Simulation summary

RuInSn2 (Cmcm), 119Sn Mössbauer spectrum by r²SCAN → isomer shift against CaSnO3 or SnO2 (Sn) 1.88 mm/s, quadrupole splitting (Sn) -0.76 mm/s, field gradient Vzz (Sn) 8.90 ×10²¹ V/m², field gradient's asymmetry (Sn) 0.40
MgRhSn (P4/nmm), tin-119 Mössbauer spectra by r²SCAN → isomer shift against CaSnO3 or SnO2 (Sn) 1.82 mm/s, quadrupole splitting (Sn) 0.73 mm/s, field gradient Vzz (Sn) -8.81 ×10²¹ V/m², field gradient's asymmetry (Sn) 0.00
BaSn$_{2}$P$_{2}$ (R$\bar{3}$m), tin-119 Mössbauer spectra by r2SCAN+rVV10 → isomer shift against CaSnO3 or SnO2 (Sn) 2.76 mm/s, quadrupole splitting (Sn) 0.64 mm/s, field gradient Vzz (Sn) -7.71 ×10²¹ V/m², field gradient's asymmetry (Sn) 0.00
La$_{2}$InSn (Amm2), tin-119 Mössbauer spectra by r²SCAN → isomer shift against CaSnO3 or SnO2 (Sn) 1.88 mm/s, quadrupole splitting (Sn) 0.86 mm/s, field gradient Vzz (Sn) -9.90 ×10²¹ V/m², field gradient's asymmetry (Sn) 0.55
YbZnSn (P6$_{3}$mc), tin-119 Mössbauer spectra by r²SCAN → isomer shift against CaSnO3 or SnO2 (Sn) 1.74 mm/s, quadrupole splitting (Sn) -0.23 mm/s, field gradient Vzz (Sn) 2.75 ×10²¹ V/m², field gradient's asymmetry (Sn) 0.00
YSn2Te4 (Cmcm), 119Sn Mössbauer spectrum by r2SCAN+rVV10 → isomer shift against CaSnO3 or SnO2 (Sn) 3.18 mm/s, quadrupole splitting (Sn) 0.54 mm/s, field gradient Vzz (Sn) -6.42 ×10²¹ V/m², field gradient's asymmetry (Sn) 0.22
Mg$_{7}$In$_{12}$Sn (R$\bar{3}$), tin-119 Mössbauer spectra by r²SCAN → isomer shift against CaSnO3 or SnO2 (Sn) 2.47 mm/s, quadrupole splitting (Sn) -1.02 mm/s, field gradient Vzz (Sn) 12.3 ×10²¹ V/m², field gradient's asymmetry (Sn) 0.00
Sc4SnBiN2 (P-6m2), 119Sn Mössbauer spectrum by r²SCAN → isomer shift against CaSnO3 or SnO2 (Sn) 2.14 mm/s, quadrupole splitting (Sn) 2.83 mm/s, field gradient Vzz (Sn) -34.1 ×10²¹ V/m², field gradient's asymmetry (Sn) 0.00
Sr$_{2}$SnGe$_{3}$ (Pnma), tin-119 Mössbauer spectra by r²SCAN → isomer shift against CaSnO3 or SnO2 (Sn) 2.14 mm/s, quadrupole splitting (Sn) 0.26 mm/s, field gradient Vzz (Sn) -2.75 ×10²¹ V/m², field gradient's asymmetry (Sn) 0.91
Y2In3Sn (Pmm2), 119Sn Mössbauer spectrum by r²SCAN → isomer shift against CaSnO3 or SnO2 (Sn) 2.00 mm/s, quadrupole splitting (Sn) -0.32 mm/s, field gradient Vzz (Sn) 3.82 ×10²¹ V/m², field gradient's asymmetry (Sn) 0.35
Na6InSn2 (R-3m), 119Sn Mössbauer spectrum by r²SCAN → isomer shift against CaSnO3 or SnO2 (Sn) 2.08 mm/s, quadrupole splitting (Sn) -1.15 mm/s, field gradient Vzz (Sn) 13.9 ×10²¹ V/m², field gradient's asymmetry (Sn) 0.00
C$_{12}$H$_{10}$N$_{2}$S$_{2}$Sn (P$\bar{1}$), tin-119 Mössbauer spectra by r2SCAN+rVV10 → isomer shift against CaSnO3 or SnO2 (Sn) 1.23 mm/s, quadrupole splitting (Sn) 2.55 mm/s, field gradient Vzz (Sn) -28.3 ×10²¹ V/m², field gradient's asymmetry (Sn) 0.74
PrNi$_{5}$Sn (P6$_{3}$/mmc), tin-119 Mössbauer spectra by r²SCAN → isomer shift against CaSnO3 or SnO2 (Sn) 1.59 mm/s, quadrupole splitting (Sn) 0.90 mm/s, field gradient Vzz (Sn) -10.8 ×10²¹ V/m², field gradient's asymmetry (Sn) 0.00
Rh$_{2}$PdSn$_{2}$ (P4/mbm), tin-119 Mössbauer spectra by r²SCAN → isomer shift against CaSnO3 or SnO2 (Sn) 1.43 mm/s, quadrupole splitting (Sn) 0.96 mm/s, field gradient Vzz (Sn) -10.7 ×10²¹ V/m², field gradient's asymmetry (Sn) 0.73
La$_{4}$CoSnBi (Cmcm), tin-119 Mössbauer spectra by r²SCAN → isomer shift against CaSnO3 or SnO2 (Sn) 1.86 mm/s, quadrupole splitting (Sn) 0.29 mm/s, field gradient Vzz (Sn) -3.50 ×10²¹ V/m², field gradient's asymmetry (Sn) 0.07
SnGe$_{2}$Se$_{3}$ (P2$_{1}$/m), tin-119 Mössbauer spectra by r2SCAN+rVV10 → isomer shift against CaSnO3 or SnO2 (Sn) 2.93 mm/s, quadrupole splitting (Sn) 1.17 mm/s, field gradient Vzz (Sn) -13.1 ×10²¹ V/m², field gradient's asymmetry (Sn) 0.71
NaSn2F5 (P42/nbc), 119Sn Mössbauer spectrum by r²SCAN → isomer shift against CaSnO3 or SnO2 (Sn) 3.35 mm/s, quadrupole splitting (Sn) 2.10 mm/s, field gradient Vzz (Sn) -24.9 ×10²¹ V/m², field gradient's asymmetry (Sn) 0.31
CaSnB$_{2}$S$_{6}$ (R$\bar{3}$), tin-119 Mössbauer spectra by r²SCAN → isomer shift against CaSnO3 or SnO2 (Sn) 1.27 mm/s, quadrupole splitting (Sn) 0.01 mm/s, field gradient Vzz (Sn) -0.078 ×10²¹ V/m², field gradient's asymmetry (Sn) 0.00
UCuSn (P6$_{3}$/mmc), tin-119 Mössbauer spectra by r²SCAN → isomer shift against CaSnO3 or SnO2 (Sn) 1.71 mm/s, quadrupole splitting (Sn) 0.12 mm/s, field gradient Vzz (Sn) -1.50 ×10²¹ V/m², field gradient's asymmetry (Sn) 0.17
Zn$_{2}$Ga$_{2}$Sn (I4/mmm), tin-119 Mössbauer spectra by r²SCAN → isomer shift against CaSnO3 or SnO2 (Sn) 2.97 mm/s, quadrupole splitting (Sn) -0.53 mm/s, field gradient Vzz (Sn) 6.35 ×10²¹ V/m², field gradient's asymmetry (Sn) 0.00
La$_{4}$In$_{3}$Sn (I4/mmm), tin-119 Mössbauer spectra by r²SCAN → isomer shift against CaSnO3 or SnO2 (Sn) 2.09 mm/s, quadrupole splitting (Sn) -0.04 mm/s, field gradient Vzz (Sn) 0.46 ×10²¹ V/m², field gradient's asymmetry (Sn) 0.00
BaSnGe$_{3}$O$_{9}$ (P$\bar{6}$c2), tin-119 Mössbauer spectra by r²SCAN → isomer shift against CaSnO3 or SnO2 (Sn) -0.09 mm/s, quadrupole splitting (Sn) 0.06 mm/s, field gradient Vzz (Sn) -0.76 ×10²¹ V/m², field gradient's asymmetry (Sn) 0.00
BaMg$_{6}$Sn$_{2}$ (P4/mmm), tin-119 Mössbauer spectra by r²SCAN → isomer shift against CaSnO3 or SnO2 (Sn) 2.08 mm/s, quadrupole splitting (Sn) -1.49 mm/s, field gradient Vzz (Sn) 18.0 ×10²¹ V/m², field gradient's asymmetry (Sn) 0.00
Ag$_{5}$Au$_{2}$Sn (Pbam), tin-119 Mössbauer spectra by r²SCAN → isomer shift against CaSnO3 or SnO2 (Sn) 2.06 mm/s, quadrupole splitting (Sn) 0.26 mm/s, field gradient Vzz (Sn) -3.07 ×10²¹ V/m², field gradient's asymmetry (Sn) 0.49